Computed values

Cd2SnSeS3 (space group P1); HSE; unit cell volume 188.8 Å³; number of atoms in the cell 7
ZnGa2SnN4 (space group I-4, tetragonal); GGA-PBEsol; volume of the unit cell 197.2 Å³; number of formula units Z 2
Sr2Ca3Si2N6 (space group C2/c); r²SCAN; conventional cell volume (Z = 4) 786.2 Å³; volume per atom 15.12 Å³
Al3N2As (space group P3m1, trigonal); HSE; unit-cell volume 165.4 Å³; number of atoms in the cell 12
WSiO5 (space group Cc); r²SCAN+rVV10; unit-cell volume (28 atoms) 345.2 Å³
Mg3Ni2Cu (space group Cmmm, orthorhombic); r²SCAN; cell volume V 170.2 Å³; number of formula units Z 2; volume per atom 14.18 Å³
alpha-LiAlO2 (space group R-3m); GGA-PBE; conventional cell volume (hexagonal axes) 99.14 Å³; number of formula units Z 3; volume per atom 8.262 Å³
In4Al2N5Sb (space group P3m1, trigonal); vdW-DF3-opt2; unit cell volume 195.5 Å³; number of formula units Z 1